Within HSE06, Cd(NO3)(OH)·H2O (space group Pbca, No. 61) is found to have a theoretical band gap of 5.21 eV.
Within r2SCAN+rVV10, SnGeTeSe (space group R3m) is found to have a formation energy of -0.18 eV per atom.
Ga4Ir2NiSr (space group R-3m, No. 166) was studied in r²SCAN, where its nearest neighbours (Ni–Ga) equals 2.50 Å, its nearest neighbours (Ir–Ga) equals 2.55 Å and its nearest neighbours (Sr–Ga) equals 3.19 Å.
Within r2SCAN+rVV10, C16H28N10O10Zn (space group P-1, No. 2) is found to have a mean Bader charge (Zn) of 1.42 e, a mean Bader charge (C) of 0.65 e, a mean Bader charge (O) of -1.28 e, a mean Bader charge (N) of -0.86 e and a mean Bader charge (H) of 0.34 e.
InAsS (space group P21/m, No. 11) was studied in HSE06, where its theoretical band gap equals 0.00 eV.
Within r²SCAN, Hf3Ni7Si4 (space group C2/m) is found to have an elastic constant (C46) of -5.4 GPa.
Within HSE06, a neutral N vacancy defect in Zr6CN (space group P-31c, No. 163) (32-atom cell, from the pure elements) (remark: doubtful: it includes the strain energy of another functional's geometry) is found to have a formation energy of 4.07 eV.
BiSn5 (space group P6/mmm, No. 191) was studied in r²SCAN, where its states at the Fermi level equals 0.43 per eV per atom.
PtZnSr2O6 (space group R-3, No. 148) was studied in r²SCAN, where its reflectance (450 nm) equals 14 %, its reflectance (550 nm) equals 9 %, its reflectance (633 nm) equals 16 % and its reflectance (650 nm) equals 17 %.
eta-carbide Co6Mo6C was studied in r²SCAN, where its plasma frequency equals 2.61 eV, its rms Fermi velocity equals 2.17 ×10⁵ m/s, its resistivity times mean free path equals 17.8 ×10⁻¹⁶ Ω m² and its spin polarisation of current equals 24 %.
TiGeO4 (space group F-43m, No. 216) was studied in PET-OMAD-S (machine-learned potential) (remark: doubtful: the cell and its end members may not have kept one structure), where its energy of mixing from TiO2 and GeO2 in the Fd-3m structure equals -56.68 meV/atom.
Within HSE06 with spin–orbit coupling, CuLaSi (space group P63/mmc, No. 194) is found to have a undoped carriers of each sign (300 K) of 8.5e+20 per cm³, a undoped carriers of each sign (600 K) of 9e+20 per cm³ and a undoped carriers of each sign (900 K) of 1e+21 per cm³.